La$_2$O$_2$Se (0001)/cubic GeTe (111) heterostructure by r2SCAN+rVV10 with HSE06 band edges → valence offset (film less substrate) -2.03 eV, conduction offset (film less substrate) 0.95 eV
F-43m InSb(110) on I-42d ZnGeP2(110) by r2SCAN+rVV10 with HSE06 band edges → valence offset (film less substrate) 0.46 eV, conduction offset (film less substrate) -1.32 eV
F-43m CdTe(110) on P-43m Cu3TaSe4(110) by r2SCAN+rVV10 with HSE06 band edges → valence offset (film less substrate) 0.10 eV, conduction offset (film less substrate) -1.00 eV
SiGe (110)/ZnSnP$_2$ (110) heterostructure by r2SCAN+rVV10 with HSE06 band edges (remark: not checked against measurements) → valence offset (film less substrate) 0.57 eV
trigonal La$_2$O$_3$ (0001)/CsPbF$_3$ (100) heterostructure by r2SCAN+rVV10 with HSE06 band edges → valence offset (film less substrate) -1.14 eV
I-42d MgGeAs2(110) on P-4m2 AlGaAs2(100) [zincblende (110)] by r2SCAN+rVV10 (remark: not checked against measurements) → valence offset (film less substrate) -0.07 eV, conduction offset (film less substrate) -0.23 eV
CaTe (100)/tetragonal BaTiO$_3$ (100) heterostructure by r2SCAN+rVV10 with HSE06 band edges → valence offset (film less substrate) 3.14 eV, conduction offset (film less substrate) 1.88 eV
CuGaSe$_2$ (103)/Ag$_2$ZnSnS$_4$ (103) heterostructure by r2SCAN+rVV10 with HSE06 band edges → valence offset (film less substrate) 0.511 eV, conduction offset (film less substrate) 0.550 eV
P21/m TiS3(001) on I-42d CuGaTe2(110) by r2SCAN+rVV10 with HSE06 band edges → valence offset (film less substrate) -0.706 eV, conduction offset (film less substrate) -0.820 eV
P4/mmm K2PtCl4(001) on Fm-3m KI(100) by r2SCAN+rVV10 with HSE06 band edges → valence offset (film less substrate) -0.820 eV, conduction offset (film less substrate) -2.46 eV
ZnAs$_2$ (100)/BaWO$_4$ (001) heterostructure by r2SCAN+rVV10 with HSE06 band edges → valence offset (film less substrate) 4.54 eV, conduction offset (film less substrate) -0.80 eV
InGaP$_2$ (100) [zincblende (110)]/CdSiAs$_2$ (110) heterostructure by r2SCAN+rVV10 with HSE06 band edges (remark: not checked against measurements) → valence offset (film less substrate) -0.20 eV, conduction offset (film less substrate) 0.12 eV
HgCdTe$_2$ (100) [zincblende (110)]/orthorhombic SrZrO$_3$ (001) heterostructure by r2SCAN+rVV10 with HSE06 band edges → valence offset (film less substrate) 2.70 eV, conduction offset (film less substrate) -2.18 eV
NaMgF$_3$ (010)/ZnSiAs$_2$ (100) heterostructure by r2SCAN+rVV10 with HSE06 band edges → valence offset (film less substrate) -3.89 eV, conduction offset (film less substrate) 4.03 eV
Fm-3m BaO(100) on Pm-3m KZnF3(100) by r2SCAN+rVV10 with HSE06 band edges → valence offset (film less substrate) 2.03 eV, conduction offset (film less substrate) -1.12 eV
ScF$_3$ (110)/LaSb$_5$O$_{12}$ (10$\bar{1}$4) heterostructure by r2SCAN+rVV10 with HSE06 band edges → valence offset (film less substrate) -2.85 eV, conduction offset (film less substrate) 1.24 eV